DFT results

* Cu3 La2 Pd4 (space group Cmce, No. 64): r2SCAN optical reflectivity R at 450 nm 51 %, optical reflectivity R at 550 nm 52 %, optical reflectivity R at 633 nm 55 %, optical reflectivity R at 650 nm 55 %
* As1 Au1 Sn2 (space group R3̄m, No. 166): r2SCAN optical reflectivity R at 450 nm 79 %, optical reflectivity R at 550 nm 78 %, optical reflectivity R at 633 nm 77 %, optical reflectivity R at 650 nm 78 %
* Pd5 Zn2 (space group C2/c, No. 15): r2SCAN optical reflectivity R at 450 nm 57 %, optical reflectivity R at 550 nm 61 %, optical reflectivity R at 633 nm 63 %, optical reflectivity R at 650 nm 63 %
* B1 Pt2 Rh4 Zr2 (space group I4/mmm, No. 139): r2SCAN optical reflectivity R at 450 nm 57 %, optical reflectivity R at 550 nm 51 %, optical reflectivity R at 633 nm 51 %, optical reflectivity R at 650 nm 52 %
* Ge1 In3 Pt4 Y2 (space group P4̄m2, No. 115): r2SCAN optical reflectivity R at 450 nm 46 %, optical reflectivity R at 550 nm 51 %, optical reflectivity R at 633 nm 61 %, optical reflectivity R at 650 nm 62 %
* Al1 Pd2 Y1 (space group P6₃/mmc, No. 194): r2SCAN optical reflectivity R at 450 nm 36 %, optical reflectivity R at 550 nm 51 %, optical reflectivity R at 633 nm 71 %, optical reflectivity R at 650 nm 72 %
* Ga3 Hf2 (space group Fdd2, No. 43): r2SCAN optical reflectivity R at 450 nm 49 %, optical reflectivity R at 550 nm 52 %, optical reflectivity R at 633 nm 53 %, optical reflectivity R at 650 nm 53 %
* Al2 Pt9 Ti1 (space group P4/mmm, No. 123): r2SCAN optical reflectivity R at 450 nm 63 %, optical reflectivity R at 550 nm 63 %, optical reflectivity R at 633 nm 61 %, optical reflectivity R at 650 nm 60 %
* Ge1 Sn1 Te2 Zr2 (space group P4̄m2, No. 115): r2SCAN optical reflectivity R at 450 nm 48 %, optical reflectivity R at 550 nm 49 %, optical reflectivity R at 633 nm 48 %, optical reflectivity R at 650 nm 48 %
* Al2 Rh1 Sc1 (space group Cmcm, No. 63): r2SCAN optical reflectivity R at 450 nm 47 %, optical reflectivity R at 550 nm 50 %, optical reflectivity R at 633 nm 57 %, optical reflectivity R at 650 nm 58 %
* Zr8Sn (space group I4/mmm): r2SCAN optical reflectivity R at 450 nm 53 %, optical reflectivity R at 550 nm 56 %, optical reflectivity R at 633 nm 57 %, optical reflectivity R at 650 nm 58 %
* C3 La2 Mo2 (space group C2/m, No. 12): r2SCAN optical reflectivity R at 450 nm 41 %, optical reflectivity R at 550 nm 45 %, optical reflectivity R at 633 nm 50 %, optical reflectivity R at 650 nm 51 %
* Ca1 H7 Zr2 (space group I4mm, No. 107): r2SCAN optical reflectivity R at 450 nm 37 %, optical reflectivity R at 550 nm 36 %, optical reflectivity R at 633 nm 38 %, optical reflectivity R at 650 nm 40 %
* In3 Mg3 Rh1 (space group P6₃/mmc, No. 194): r2SCAN optical reflectivity R at 450 nm 68 %, optical reflectivity R at 550 nm 63 %, optical reflectivity R at 633 nm 65 %, optical reflectivity R at 650 nm 66 %
* As1 La1 N1 Rh1 (space group P4/nmm, No. 129): r2SCAN optical reflectivity R at 450 nm 35 %, optical reflectivity R at 550 nm 33 %, optical reflectivity R at 633 nm 31 %, optical reflectivity R at 650 nm 32 %
* B2 V1 W2 (space group P4/mbm, No. 127): r2SCAN optical reflectivity R at 450 nm 53 %, optical reflectivity R at 550 nm 58 %, optical reflectivity R at 633 nm 57 %, optical reflectivity R at 650 nm 58 %
* Sc3Pd2Si4 (space group C2/m): r2SCAN optical reflectivity R at 450 nm 46 %, optical reflectivity R at 550 nm 51 %, optical reflectivity R at 633 nm 52 %, optical reflectivity R at 650 nm 52 %
* In1 Mg1 Nb1 Zn1 (space group Pmmm, No. 47): r2SCAN optical reflectivity R at 450 nm 44 %, optical reflectivity R at 550 nm 47 %, optical reflectivity R at 633 nm 49 %, optical reflectivity R at 650 nm 48 %
* NaCl-type HoS: r2SCAN optical reflectivity R at 450 nm 52 %, optical reflectivity R at 550 nm 82 %, optical reflectivity R at 633 nm 89 %, optical reflectivity R at 650 nm 89 %
* Ag1 Ba1 Ga1 Sn2 (space group I4̄m2, No. 119): r2SCAN optical reflectivity R at 450 nm 57 %, optical reflectivity R at 550 nm 57 %, optical reflectivity R at 633 nm 56 %, optical reflectivity R at 650 nm 55 %
* As4 Ir2 Sr3 (space group C2/m, No. 12): r2SCAN optical reflectivity R at 450 nm 40 %, optical reflectivity R at 550 nm 42 %, optical reflectivity R at 633 nm 45 %, optical reflectivity R at 650 nm 45 %
* Na8AuHg2 (space group C2/m): r2SCAN optical reflectivity R at 450 nm 80 %, optical reflectivity R at 550 nm 79 %, optical reflectivity R at 633 nm 78 %, optical reflectivity R at 650 nm 77 %
* Al8 Hf2 Ni1 (space group P4/mmm, No. 123): r2SCAN optical reflectivity R at 450 nm 53 %, optical reflectivity R at 550 nm 51 %, optical reflectivity R at 633 nm 51 %, optical reflectivity R at 650 nm 51 %
* Au1 In4 Pt1 (space group P4/mmm, No. 123): r2SCAN optical reflectivity R at 450 nm 65 %, optical reflectivity R at 550 nm 48 %, optical reflectivity R at 633 nm 62 %, optical reflectivity R at 650 nm 65 %
* Zr5Al3N (space group P63/mcm): r2SCAN optical reflectivity R at 450 nm 49 %, optical reflectivity R at 550 nm 51 %, optical reflectivity R at 633 nm 54 %, optical reflectivity R at 650 nm 55 %
* Al1 Mg3 Pd2 (space group Fd3̄m, No. 227): r2SCAN optical reflectivity R at 450 nm 63 %, optical reflectivity R at 550 nm 66 %, optical reflectivity R at 633 nm 67 %, optical reflectivity R at 650 nm 66 %
* Ag5 Ba6 Mg1 (space group Cmmm, No. 65): r2SCAN optical reflectivity R at 450 nm 52 %, optical reflectivity R at 550 nm 36 %, optical reflectivity R at 633 nm 24 %, optical reflectivity R at 650 nm 24 %
* Hf2 Pt3 Rh3 (space group Pmmm, No. 47): r2SCAN optical reflectivity R at 450 nm 57 %, optical reflectivity R at 550 nm 47 %, optical reflectivity R at 633 nm 48 %, optical reflectivity R at 650 nm 48 %
* Ti1 V3 (space group Fm3̄m, No. 225): r2SCAN optical reflectivity R at 450 nm 49 %, optical reflectivity R at 550 nm 49 %, optical reflectivity R at 633 nm 52 %, optical reflectivity R at 650 nm 52 %
* Bi1 La3 Ni3 (space group P6₃/m, No. 176): r2SCAN optical reflectivity R at 450 nm 49 %, optical reflectivity R at 550 nm 51 %, optical reflectivity R at 633 nm 51 %, optical reflectivity R at 650 nm 51 %
* Ca1 Ga1 Pd1 (space group P6̄2m, No. 189): r2SCAN optical reflectivity R at 450 nm 47 %, optical reflectivity R at 550 nm 64 %, optical reflectivity R at 633 nm 66 %, optical reflectivity R at 650 nm 66 %
* Ge1 Ni1 Ta1 (space group P4/nmm, No. 129): r2SCAN optical reflectivity R at 450 nm 51 %, optical reflectivity R at 550 nm 49 %, optical reflectivity R at 633 nm 50 %, optical reflectivity R at 650 nm 51 %